Task: estimate the MACE-MPA-0 (machine-learned potential) result for Li₃Al₂GaO₆ (space group Cm, #8).
Answer: cell volume (Z = 2) 257.0 Å³ and volume per atom 10.71 Å³

Task: estimate the DFT (PBE) result for ScAlO3 (space group R3).
Answer: cell volume (hexagonal axes, 30 atoms) 319.2 Å³

Q: What does GFN1-xTB (tight binding) give for GaAl₂PAs₂ (space group P3m1, #156)?
A: The cell volume (6 atoms) is 132.9 Å³ and the volume per atom is 22.16 Å³.

Q: What does r2SCAN meta-GGA give for calcite-type CrBO₃?
A: The cell volume (hexagonal axes, Z = 6) is 259.2 Å³ and the volume per atom is 8.640 Å³.

Q: What does DFT-LDA give for CdHgS₂ (space group P4̄m2, #115)?
A: The cell volume is 96.85 Å³ and the number of formula units Z is 1.

Q: What does DFT (PBE) give for AuCoSn₈ (space group C222, #21)?
A: The cell volume is 499.1 Å³ and the number of formula units Z is 2.

Q: What does r²SCAN+U give for LiMnMo₂O₈ (space group P1̄, #2)?
A: The cell volume is 157.2 Å³ and the number of atoms in the cell is 12.

Q: What does DFT-LDA give for CsMgBiBr6 (space group P312)?
A: The cell volume is 339.0 Å³ and the number of formula units Z is 1.

Q: What does BEEF-vdW give for Y₂Zn₂NiPtGe₄ (space group C222, #21)?
A: The cell volume is 358.7 Å³ and the number of formula units Z is 2.

Task: estimate the DFT-LDA result for ZnZr₂Sn (space group I4/mmm, #139).
Answer: cell volume (Z = 2) 151.9 Å³ and volume per atom 18.99 Å³

Q: What does HSE06 hybrid DFT give for Ru₂Al₂Ge (space group P3̄m1, #164)?
A: The cell volume is 76.05 Å³ and the number of atoms in the cell is 5.

Task: estimate the DFT (PBEsol) result for CrCu₃Te₄ (space group P4̄3m, #215).
Answer: cell volume 196.1 Å³ and number of formula units Z 1

Q: What does DFT (PBEsol) give for NbCo₄Cu (space group F4̄3m, #216)?
A: The cell volume (24 atoms) is 276.6 Å³.

Task: estimate the revPBE+D3 result for thenardite-type Cd₂SiO₄.
Answer: cell volume 711.2 Å³ and number of atoms in the cell 56

Task: estimate the r²SCAN+U+rVV10 result for Tl₃Mn₂SnBr₉ (space group P3̄m1, #164).
Answer: cell volume (15 atoms) 484.2 Å³ and volume per atom 32.28 Å³

Q: What does SevenNet-0+D3(BJ) (machine-learned potential) give for MgNb₂O₆ (space group P2₁/c, #14)?
A: The cell volume is 417.0 Å³ and the number of atoms in the cell is 36.

Task: estimate the PET-MAD-S 1.6 (machine-learned potential) result for Cd₃Zn₂S₄Te (space group R3m, #160).
Answer: cell volume (hexagonal axes) 741.7 Å³, number of formula units Z 3 and volume per atom 24.72 Å³

Q: What does r²SCAN+rVV10 give for zincblende MgSe?
A: The cell volume is 207.8 Å³ and the number of atoms in the cell is 8.

Q: What does optPBE-vdW give for BeHgZn3S3Te2 (space group Cm)?
A: The cell volume (20 atoms) is 475.5 Å³.

Task: estimate the PET-OMat-S (machine-learned potential) result for Sr4N2BrI (space group R-3m).
Answer: cell volume (hexagonal axes) 631.3 Å³ and number of atoms in the cell 24

Q: What does r²SCAN+rVV10 give for MgGeO2 (space group P4/nmm)?
A: The cell volume is 119.6 Å³ and the number of formula units Z is 2.

Q: What does DFT (PBEsol) give for Sr6AlGaO2 (space group I4/mmm)?
A: The cell volume is 527.3 Å³ and the number of atoms in the cell is 20.

Q: What does OFR2 give for PbPo (space group F4̄3m, #216)?
A: The cell volume (8 atoms) is 394.6 Å³.

Q: What does r2SCAN meta-GGA give for Sr2Mg4Sn3Bi (space group P-4m2)?
A: The cell volume is 287.5 Å³, the number of formula units Z is 1 and the volume per atom is 28.75 Å³.

Task: estimate the r2SCAN meta-GGA result for MgHg2CoO4 (space group Cm).
Answer: cell volume 226.4 Å³ and number of atoms in the cell 16

Task: estimate the RPBE result for cubic InP (space group F4̄3m, #216).
Answer: cell volume (8 atoms) 217.8 Å³ and volume per atom 27.22 Å³

Task: estimate the r²SCAN+rVV10 result for MgGaAlTe4 (space group I-4).
Answer: cell volume (Z = 2) 447.9 Å³

Q: What does Stillinger-Weber (force field) give for CdZn₅STe₅ (space group Cm, #8)?
A: The cell volume is 664.0 Å³, the number of formula units Z is 2 and the volume per atom is 27.66 Å³.

Q: What does r²SCANh give for Rb3Au3Bi2 (space group R-3m)?
A: The cell volume (hexagonal axes) is 829.9 Å³, the number of atoms in the cell is 24 and the volume per atom is 34.58 Å³.

Q: What does EAM (force field) give for Ti₂PtPd (space group Cmmm, #65)?
A: The cell volume is 130.6 Å³ and the number of atoms in the cell is 8.

Q: What does DFT (PBE) give for BaFe2S3 (space group Cmcm) (remark: doubtful)?
A: The cell volume (Z = 4) is 485.9 Å³.

Task: estimate the r2SCAN meta-GGA result for LiLu₂NbO₆ (space group P2₁/c, #14).
Answer: cell volume (Z = 2) 231.2 Å³